Simulation summary

At the r2SCAN+rVV10 level, Sn2PtS2Se4 in P3m1 shows a volume of the conventional unit cell (Z = 1) of 211.5 Å³ and a volume per atom of 23.50 Å³. At the PBE level, CO2 in Fd-3m shows a unit cell volume of 258.4 Å³, a number of atoms in the cell of 24 and a volume per atom of 10.77 Å³. According to PET-OMat-S (machine-learned potential), AlGa3As4 in Cc has a unit cell volume of 759.6 Å³ and a number of formula units Z of 4. According to B3LYP, rock-salt AgBr in Fm-3m has a unit cell volume (8 atoms) of 212.3 Å³. According to r2SCAN+rVV10, SnMgTe2 in P3m1 has a unit cell volume of 134.9 Å³ and a number of formula units Z of 1. At the r2SCAN level, ScCsCl3 in P63/mmc shows a unit cell volume (10 atoms) of 289.8 Å³ and a volume per atom of 28.98 Å³. At the r2SCAN level, FeBaGe2O6 in I4/mmm shows a cell volume (40 atoms) of 615.2 Å³ and a volume per atom of 15.38 Å³. At the SevenNet-0 (machine-learned potential) level, Pt in Fm-3m shows a unit-cell volume (4 atoms) of 63.00 Å³. At the r2SCAN level, Cu2Ca2AsSb in Pmma shows a cell volume V (12 atoms) of 260.8 Å³. At the r2SCAN level, CrFeCs6S6 in Cm shows a unit cell volume of 981.1 Å³, a number of atoms in the cell of 28 and a volume per atom of 35.04 Å³. According to MACE-MPA-0 (machine-learned potential), β-Hf has a unit cell volume (2 atoms) of 45.28 Å³ and a volume per atom of 22.64 Å³. At the r2SCAN level, La2Cr2O3Se2 in I4/mmm shows a cell volume V (18 atoms) of 315.4 Å³. According to r2SCAN, Ga8Zn2Au in C2/m has a cell volume V of 408.3 Å³ and a number of atoms in the cell of 22. At the RPBE level, TaSi2 in I4/mmm shows a unit cell volume (6 atoms) of 89.67 Å³. At the r2SCAN+rVV10 level, In2CuLiTe4 in I-4 shows a unit cell volume (Z = 2) of 497.3 Å³. According to HSEsol, InSc2S in R-3m has a unit-cell volume (hexagonal axes) of 242.2 Å³, a number of atoms in the cell of 12 and a volume per atom of 20.18 Å³. At the r2SCAN+rVV10 level, SiNOF5 in P1 shows a cell volume (8 atoms) of 103.2 Å³. According to r2SCAN+rVV10, Tb3HfS6 in Pnnm has a cell volume of 828.4 Å³ and a number of formula units Z of 4. At the PBEsol level, Ga2Ca4As2S3 in R-3m shows a volume of the unit cell (hexagonal axes) of 739.9 Å³ and a number of atoms in the cell of 33. According to PBEsol, InPdNb2Hf2 in Pm has a volume of the conventional unit cell of 111.1 Å³, a number of formula units Z of 1 and a volume per atom of 18.51 Å³. At the r2SCAN level, inverse spinel Mg2SnO4 in Imma shows a cell volume V of 323.1 Å³, a number of formula units Z of 4 and a volume per atom of 11.54 Å³. According to MS0, Y3AuNiCuAl3 in P-6 has a unit cell volume (Z = 1) of 173.8 Å³ and a volume per atom of 19.32 Å³. At the LDA level, NbTaSc2O8 in P1 shows a unit cell volume (12 atoms) of 125.0 Å³. According to MACE-MPA-0 (machine-learned potential), Hg3Pb2S4Se in Imm2 has a cell volume V of 628.5 Å³, a number of formula units Z of 2 and a volume per atom of 31.42 Å³.